I$\bar{4}$2d CuGaSe$_2$(101)/P6$_3$/mmc InGaO$_3$(11$\bar{2}$0) was studied in r2SCAN+rVV10 with HSE06 band edges, where its hole barrier from CuGaSe$_2$ into InGaO$_3$ equals 2.59 eV and its electron barrier from InGaO$_3$ into CuGaSe$_2$ equals 0.66 eV.
Pt$_2$AuBi$_4$ in Fd$\bar{3}$m was studied in r2SCAN+rVV10, where its 400–700 nm absorption cross section per volume of a sphere in water in the small-particle limit equals 12 μm²/μm³ and its 700–1350 nm absorption cross section per volume of a sphere in water in the small-particle limit equals 4.8 μm²/μm³.
Within r2SCAN, ScPt$_5$Te$_2$ in I4/mmm is found to have a mass per unit volume of 13.51 g cm⁻³, a cohesive energy of 5.14 eV atom⁻¹ and a density of states at the Fermi level of 0.69 per eV per atom.
Within r2SCAN, Ca$_6$ZrS$_8$ in Fm$\bar{3}$m is found to have a slope of E$_g$ versus pressure of -36.5 meV/GPa, a computed bandgap volume deformation potential α$_V$ of 2.00 eV, a computed volume deformation potential of the minimum direct band gap of 2.00 eV and a bulk modulus of 54.7 GPa.
Within r2SCAN, a (11$\bar{2}$3)-oriented C$_5$N$_4$ surface in R3c (remark: perhaps lowered by a distortion) is found to have a surface formation energy of 0.10 J/m².
CaAl2P2 in P63/mmc was studied in PBEsol, where its ΔE$_f$ equals -0.75 eV atom⁻¹.
Lu$_2$GeO$_5$ in Pnma (at a temperature of 300 K) was studied in r2SCAN, where its lattice thermal conductivity κ$_L$ equals 9.0 W/(m·K), its phonon thermal conductivity of the isotopically pure crystal equals 9.0 W/(m·K), its κ$_{ph}$ with boundary scattering for 100 nm grains equals 4.6 W/(m·K), its thermal diffusivity α (lattice only) equals 3.5 mm²/s, its C$_V$ per unit volume equals 2.55 MJ/(m³ K) and its heat-capacity-weighted anharmonic linewidth-to-frequency ratio in percent equals 2.1.
Within r2SCAN, NiPd$_5$Au$_2$ in Pbam is found to have an unscreened plasma frequency of 4.51 eV, a root-mean-square Fermi velocity of 4.27 ×10⁵ m/s, a λ × ρ$_0$ of 13.4 ×10⁻¹⁶ Ω m², an ω$_p$,min of 4.09 eV, a maximum Drude plasma frequency of 4.85 eV and a ρλ product along the best axis of 11.8 ×10⁻¹⁶ Ω m².